Computed values

Q: What does r2SCAN meta-GGA give for ordered TiGa0.25Al0.75 (space group No. 47)?
A: The elastic constant (C11) is 189 GPa, the elastic constant (C12) is 85.3 GPa, the elastic constant (C13) is 87.0 GPa, the elastic constant (C22) is 168 GPa, the elastic constant (C23) is 81.4 GPa and the elastic constant (C33) is 189 GPa.

Q: What does r²SCAN+rVV10 give for Hf2VN4 (space group No. 194)?
A: The formation energy is -1.6 eV/atom.

Q: What does r2SCAN meta-GGA give for Na3InP2 (space group No. 14)?
A: The energy above hull is 0.0 meV/atom, the cohesive energy is 2.61 eV/atom and the density is 3.10 g/cm³.

Task: estimate the r2SCAN meta-GGA result for ordered Sr2Ge0.5Si0.5 (space group No. 166).
Answer: bulk over shear modulus 1.56, longitudinal sound speed 4.10 km/s, transverse sound speed 2.41 km/s, mean sound speed 2.67 km/s, Debye temperature 238 K and minimum lattice thermal conductivity 0.45 W/(m K)

Task: estimate the HSE06 with spin–orbit coupling result for electrons in the conduction band of RbPO2F2 (space group No. 62).
Answer: Seebeck coefficient at 900 K (doping 1e+18 per cm³) -554 μV/K, Seebeck coefficient at 900 K (doping 1e+19 per cm³) -358 μV/K and Seebeck coefficient at 900 K (doping 1e+20 per cm³) -172 μV/K

Q: What does r²SCAN+rVV10 give for U(PO4)F2 (space group No. 59)?
A: The energy above hull is 0.0 meV/atom, the cohesive energy is 5.95 eV/atom, the density is 4.55 g/cm³ and the formation energy with spin-orbit coupling is -3.134 eV/atom.

Task: estimate the r²SCAN with HSE06 band edges result for N on S's site in FeAsS (space group P21/c) (remark: further charges may be stable).
Answer: emission width at 300 K (hole capture at charge -1) 0.24 eV

Q: What does r²SCAN+rVV10 give for Ra2CuO2Br (space group R-3m)?
A: The field gradient Vzz (Ra) is 30.6 ×10²¹ V/m², the field gradient's asymmetry (Ra) is 0.00, the field gradient Vzz (Cu) is -10.5 ×10²¹ V/m², the field gradient's asymmetry (Cu) is 0.00, the quadrupole coupling size (Cu) is 56.0 MHz and the highest NQR line (Cu) is 28.0 MHz.

Q: What does HSE06 hybrid DFT give for interstitial H in GeAsS (space group Pnna)?
A: The transition level above valence band (+1/-1) is 1.88 eV and the transition level below conduction band (+1/-1) is 0.71 eV.

Task: estimate the r2SCAN meta-GGA result for Ca3Rh6Sn5 (space group Pmmn).
Answer: states at the Fermi level per eV per atom of its element (Ca 3d) 0.20, states at the Fermi level per eV per atom of its element (Rh 4d) 0.33, states at the Fermi level per eV per atom of its element (Sn 5s) 0.026 and states at the Fermi level per eV per atom of its element (Sn 5p) 0.33

Q: What does r2SCAN meta-GGA give for SrAl2C2 (space group No. 164)?
A: The isochoric specific heat at 298 K is 0.561 J/(g K).

Task: estimate the r2SCAN meta-GGA result for CaCu2Al10 (space group No. 69).
Answer: states at the Fermi level 0.33 per eV per atom

Q: What does HSE06 with spin–orbit coupling give for electrons in ScInF6 (space group R-3)?
A: The Seebeck coefficient at 300 K (doping 1e+18 per cm³) is -443 μV/K, the Seebeck coefficient at 300 K (doping 1e+19 per cm³) is -250 μV/K, the Seebeck coefficient at 300 K (doping 1e+20 per cm³) is -91 μV/K and the Seebeck coefficient at 300 K (doping 1e+21 per cm³) is -33 μV/K.

Task: estimate the r2SCAN meta-GGA result for YPt2Sn2 (space group No. 129).
Answer: interband ε2 (3 eV) 11 and interband ε2 (5 eV) 7.5

Q: What does r²SCAN+U give for Mn2Fe3W(PO4)6 (space group No. 146)?
A: The bulk over shear modulus is 2.48, the longitudinal sound speed is 7.49 km/s, the transverse sound speed is 3.83 km/s, the mean sound speed is 4.29 km/s, the Debye temperature is 551 K and the minimum lattice thermal conductivity is 1.6 W/(m K).

Task: estimate the r2SCAN meta-GGA result for Y6Co2Au (space group No. 71).
Answer: net spin moment (with spin-orbit coupling) 0.39 μB per formula unit

Task: estimate the r2SCAN meta-GGA result for GeO2 (space group No. 155).
Answer: hole mass (in the ab plane) 4.5 m_e and hole mass (along c) 1.6 m_e

Q: What does r²SCAN+U give for LiNi2O(PO4) (space group No. 9)?
A: The bulk modulus is 144 GPa.

Q: What does r2SCAN meta-GGA give for Zr4Co4Si7 (space group No. 139)?
A: The mean energy of a set of vacancies is 1.66 eV.

Task: estimate the r2SCAN meta-GGA result for the (10-10) CaCO3 surface (space group No. 150) (outermost layer O, subsurface CaCO).
Answer: mean surface energy 0.68 J/m², filled surface states above valence top 0.62 eV and mean tensile surface stress averaged over directions 0.0 N/m
Experimentally, CaCO3 (R-3c) has a surface energy of 0.23 J/m² (single crystal, 298 K).

Q: What does MS-PBEl give for TiIrAgAl6 (space group No. 99)?
A: The volume is 18 Å³/atom.

Task: estimate the r²SCAN+rVV10 result for Cs3AgCa2Cl9 (space group No. 164).
Answer: plasma frequency 0.45 eV, rms Fermi velocity 0.64 ×10⁵ m/s, resistivity times mean free path 170 ×10⁻¹⁶ Ω m², lowest plasma frequency 0.21 eV, highest plasma frequency 0.53 eV and resistivity times mean free path along best axis 126 ×10⁻¹⁶ Ω m²

Task: estimate the r2SCAN meta-GGA result for Hf3Fe4As4 (space group No. 6).
Answer: mean Bader charge (Hf) 1.54 e, mean Bader charge (Fe) 0.12 e and mean Bader charge (As) -1.28 e

Q: What does HSE06 hybrid DFT give for a neutral Sc monovacancy (V_Sc) in Sc3Hf5N8 (space group No. 166) (32-atom supercell, referenced to the pure elements) (remark: doubtful: it includes the strain energy of another functional's geometry)?
A: The formation energy is 3.3 eV.